Simulation summary

[r2SCAN with spin–orbit coupling] VFeCoNi (space group Pmmm): m_orb(Co) for M ∥ b = 0.048 μ_B, m_orb(Ni) for M ∥ b = 0.000 μ_B
[r2SCAN with spin–orbit coupling] Al2Cu4MnMg (space group P4/mmm, No. 123): Cu orbital moment for magnetization along the c axis = 0.002 μ_B, orbital contribution to the Cu magnetic moment with spins oriented along the a axis = 0.002 μ_B
[r2SCAN with spin–orbit coupling] VMoAs4 (space group Cm): orbital moment μ_L of V for spins parallel to [0.80 0 1] = -0.014 μ_B, orbital moment μ_L of Mo for spins parallel to [0.80 0 1] = -0.006 μ_B, m_orb(V) for M ∥ b = -0.012 μ_B, m_orb(Mo) for M ∥ b = -0.008 μ_B
[r2SCAN with spin–orbit coupling] CoMn2S4 (space group Fd-3m): orbital contribution to the Co magnetic moment with spins oriented along the a axis = 0.087 μ_B
[r2SCAN with spin–orbit coupling] MnVF6 (space group P-1): orbital moment μ_L of Mn for spins parallel to [1 −0.15 −0.32] = -0.003 μ_B, orbital moment μ_L of V for spins parallel to [1 −0.15 −0.32] = -0.029 μ_B, Mn orbital magnetic moment (spin quantization axis along [1 −3 −4]) = -0.004 μ_B, V orbital magnetic moment (spin quantization axis along [1 −3 −4]) = -0.019 μ_B
[r2SCAN with spin–orbit coupling] IrNiCr (space group Imm2, No. 44): Cr orbital moment for magnetization along the c axis = 0.059 μ_B, Ni orbital moment for magnetization along the c axis = 0.017 μ_B
[r2SCAN with spin–orbit coupling] Pt9CoHf2 (space group P4/mmm, No. 123): m_orb(Co) for M ∥ b = 0.067 μ_B
[r2SCAN with spin–orbit coupling] Cu2AlF6 (space group Pnnm): Cu orbital moment for magnetization along the c axis = 0.036 μ_B, orbital contribution to the Cu magnetic moment with spins oriented along the a axis = 0.054 μ_B